DFT results

Nb₂Ta₂Hf (space group R3̄m) by r2SCAN => unscreened Drude plasma energy 5.29 eV, minimum principal-axis bare plasma energy ħω_p,min 4.92 eV, lowest plasmon frequency 19.98 eV, −ε1/ε2 at 633 nm 0.72, αs (opaque sample) 32 %, visible light transmission (VLT) through a 10 nm film 38 %
Pd₉La₂Sr (space group R3̄m) by r2SCAN => unscreened Drude plasma energy 2.48 eV, minimum principal-axis bare plasma energy ħω_p,min 1.43 eV, lowest plasmon frequency 9.14 eV, −ε1/ε2 at 633 nm 0.13, αs (opaque sample) 44 %, visible light transmission (VLT) through a 10 nm film 25 %
CuAu8Zn2 (space group C2/m) by r2SCAN => unscreened Drude plasma energy 7.57 eV, minimum principal-axis bare plasma energy ħω_p,min 7.29 eV, −ε1/ε2 at 633 nm 2.9, αs (opaque sample) 20 %, visible light transmission (VLT) through a 10 nm film 48 %, width of the hyperbolic frequency range 0.00 eV
Fe6GaAl (space group P4/mmm) by r2SCAN => unscreened Drude plasma energy 3.74 eV, minimum principal-axis bare plasma energy ħω_p,min 3.61 eV, lowest plasmon frequency 18.81 eV, −ε1/ε2 at 633 nm 0.55, αs (opaque sample) 36 %, visible light transmission (VLT) through a 10 nm film 21 %